GGA-PBEsol run on ordered Sn₀.₃₁₂₅Ge₀.₂₅Si₀.₄₃₇₅ (space group Pm), neutral tin-site vacancy (VSn) (next to 1 Ge, 2 Si and 1 Sn), 32-atom supercell, referenced to the pure elements finished: energy of formation = 0.75 eV